Compound; System; Theory; μp along the axis of maximum hole mobility, from full matrix elements [cm2/V·s]; p-type weighted mobility μp(md*/m0)^(3/2) [cm2/V·s]; Hole transport relaxation time τh [fs]; abs(S) at nh = 10¹⁸ cm⁻³ (same model) [uV/K]; Acoustic-phonon share of the inverse hole mobility 1/μh (nearest 5%) [%]; HSE06 valence-band density-of-states mass [m_0]
zinc-blende SnSi; carriers: both; PBEsol, with HSE06's band energies; 1700; 510; 290; 330; 50; 0.45